CaIn₂SnBi₂ (010) surface (Pmc2₁), 10.7 Å film / optB88-vdW / electron work function 2.70 eV
Sc₅GeSe₅ (001) surface (C2/m), terminated by half a plane of Se over ScSe / DFT-r2SCAN / electron work function 4.31 eV
FeCoSn₄ (100) surface (I422), terminated by 2 Sn over FeCo / DFT-r2SCAN / electron work function 4.36 eV
BaCe₂FeS₅ (101) surface (I4/mcm), terminated by 1.5 S (out of 2 S) over Ce / DFT-r2SCAN / electron work function 4.65 eV
NiCu₅ (101̄0) surface (P3̄m1), 8.7 Å film / DFT-r2SCAN / electron work function 4.53 eV
PdNiSn, (010) thin film, about 9 Å thick (on the ordered crystal's own axes) / DFT-r2SCAN / electron work function 4.60 eV
Pt₇AlGe₂ (100) surface (I4/mmm), 4.0 Å film / DFT (LDA) / electron work function 5.15 eV
ScZrIn₂ (001) surface (P4/mmm), terminated by In over Zr / DFT-r2SCAN / electron work function 3.91 eV